Simulation summary

- calcium platinum gallium germanide CaPt$_2$GaGe (P4/nmm): r2SCAN meta-GGA states at the Fermi level 0.41 per eV per atom
- lanthanum tantalum silicide LaTaSi$_3$, thin film exposing the (11$\bar{2}$0) face, with a thickness of about 9 Å, orientation given in the ordered crystal's own axes: DFT (PBEsol) work function 4.39 eV
- HfO2 (Pca21), Br on O's site, site 4a at 0.13 0.43 0.36, in the growth that favours it most: r2SCAN with HSE06 band edges (remark: further charges may be stable) formation energy with Fermi level at valence band top (charge +1) -0.49 eV
- Y6RhAs2 (P-62m): r2SCAN+rVV10 magnetisation 0.19 T, spin polarisation at Fermi level 35 %
- MnCo4Ga3 (R-3m), -3.6% biaxial strain in the (0001) plane, other dimensions held: PBEsol+DMFT largest lasting moment of a d shell in the paramagnet 3.229 μB, largest instantaneous moment of a d shell 3.447 μB
- SrGaGe (P63/mmc), (10-13) surface: r2SCAN meta-GGA work function 3.40 eV
- barium chromium tantalum sulfide Ba$_2$CrTaS$_6$ (R$\bar{3}$m): r2SCAN meta-GGA largest spin moment within a sphere 2.62 μB
- MnPtO4 (I41md): r2SCAN meta-GGA density 8.66 g/cm³, energy above competing phases 20 meV/atom, cohesive energy 4.68 eV/atom
- LaRh$_2$SbAs (P4/nmm), Sb-121 Mossbauer data: r2SCAN meta-GGA isomer shift against InSb (Sb) 2.04 mm/s, quadrupole coupling (Sb) 0.51 mm/s, field gradient Vzz (Sb) -1.17 ×10²¹ V/m², field gradient's asymmetry (Sb) 0.00
- Se4 Tl4 U1 (C2/m, no. 12): r2SCAN+rVV10 mean Bader basin volume (Tl) 31.3 Å³, mean Bader basin volume (U) 21.1 Å³, mean Bader basin volume (Se) 31.7 Å³
- niobium oxide NbO$_2$ (C2/m), conduction electrons: HSE06 + spin-orbit coupling Seebeck coefficient at 300 K (doping 1e+18 per cm³) -542 μV/K, Seebeck coefficient at 300 K (doping 1e+19 per cm³) -376 μV/K, Seebeck coefficient at 300 K (doping 1e+20 per cm³) -187 μV/K, Seebeck coefficient at 300 K (doping 1e+21 per cm³) -49 μV/K
- barium nickel phosphide Ba$_2$NiP$_2$ (I4/mmm), under 3 GPa pressure: r2SCAN meta-GGA spin polarisation near the Fermi level -61.59 %, largest spin moment on one atom 0.949 μB
- ScAlN$_2$(010) (Pmc2$_1$) [wurtzite (10-10)]/Al$_2$O$_3$(01$\bar{1}$2) (R$\bar{3}$c) junction, coincidence cell 2: r2SCAN+rVV10 work of separation 1.72 J/m², shortest distance across 1.93 Å, interface dipole -1.06 eV
- calcium tin oxide CaSnO$_3$ (Pnma), N substituting for O (N$_{\mathrm{O}}$), 8d: 0.2, 0.55, 0.7: r2SCAN with HSE06 band edges transition level above valence band (0/-1) 2.62 eV, transition level below conduction band (0/-1) 1.57 eV
- In$_2$Ge$_2$O$_7$(010) (C2/m)/BaMg$_2$Bi$_2$(0001) (P$\bar{3}$m1) junction: r2SCAN+rVV10 work of separation 1.94 J/m², shortest distance across 1.92 Å, interface dipole 0.348 eV
- Te (10$\bar{1}$1) surface (R$\bar{3}$), Te termination above Te, Te, Te and Te, from the bulk band edges: r2SCAN+rVV10 surface ionization energy 4.89 eV [lab value: Te (P3121): surface ionisation energy 4.9 eV (sum of gap and electron affinity)]